First-principles data

At the r²SCAN level, cubic Sc₂RhPd (Fm3̄m, No. 225) shows a formation energy per atom of -1.0 eV/atom.
At the r²SCAN level, RuCuZnGa (F-43m) shows a density of states at the Fermi level of 0.38 per eV per atom.
According to r2SCAN with HSE06 band edges, a Sc vacancy in rhombohedral K₄Er₃ScO₈ (R3̄m, No. 166) has a ZPL position for electron capture by a center of charge -2 of 3.40 eV, a lattice relaxation energy for electron capture by the -2 charge state of 1.11 eV, a mean phonon energy ħω for electron capture at q = -2 of 40 meV, a lower bound on the HR factor for electron capture at charge -2 of 27.4, a configuration-coordinate crossing-point barrier for electron capture by the -2 charge state of 1.18 eV and an emission maximum assuming radiative electron capture by a center of charge -2 of 2.29 eV.
At the HSE level, the Si–vacancy complex (Si_Al–V_N) in wurtzite AlN (P6₃mc, No. 186) (remark: Si_Al–v_N(+4) may not be converged) shows an Eb (> 0 is attractive) for Si_Al[+] + V_N[3+] ⇌ (Si_Al–V_N)[4+] of -1.61 eV.
According to MACE-MPA-0 (machine-learned potential), monoclinic LiY₂RuO₆ (P2₁/c, No. 14) (remark: without LO-TO splitting) has a highest phonon wavenumber at q = 0 (without LO–TO splitting) of 636 cm-1.
At the r²SCAN level, Li2MnIrO6 (C2) shows a slowest spin-wave velocity vsw of 8.3 km/s.
At the r²SCAN level, orthorhombic CaYO(BO₃) (Pnma, No. 62) shows an electron effective mass for density of states calculations of 0.63 m_e, an effective conduction band density of states (300 K) of 1.2e+19 cm⁻³, a gap to the next-higher conduction band of 0.26 eV, an effective mass of a hole (m*h) of 2.7 m_e, a DOS effective mass m*_DOS (holes) of 3.1 m_e and a Nv at 300 K of 1.4e+20 cm⁻³.
At the r²SCAN level, Na2Cd2TeO6 (C2/m) shows a me* of 0.36 m_e.
At the HSE06+SOC level, positive charge carriers (holes) in triclinic Ti₄SnO₁₀ (P1̄, No. 2) shows a S (600 K, doping 1e+18 cm⁻³) of 658 μV/K, a S (600 K, doping 1e+19 cm⁻³) of 460 μV/K, a S (600 K, doping 1e+20 cm⁻³) of 265 μV/K and a S (600 K, doping 1e+21 cm⁻³) of 103 μV/K.
At the r²SCAN level, tetragonal CaMgSn₂ (P4/mmm, No. 123) shows an incompressibility of 46 GPa.
At the r²SCAN level, trigonal CaLaNi₂Pb₂ (P3̄m1, No. 164) (remark: the magnetic order is undecided) shows a net magnetic moment μ of 0.0 μB per atom.
According to HSE, monoclinic Na₃BiPu₂S₆ (C2/m, No. 12) has a calculated energy band gap of 2.8 eV.